With DFT (PBEsol), we obtain for rhombohedral NaSc3S4 (sodium scandium sulfide) (R-3m, rhombohedral) (wavelength: 633, thickness: 10) a contrast of the reflectance between polarisations at 633 nm of 27 points.
Calculations on monoclinic Sc5GeTe5 (C2/m, monoclinic) with r2SCAN meta-GGA yield a contrast of the reflectance between polarisations at 633 nm of 5 points.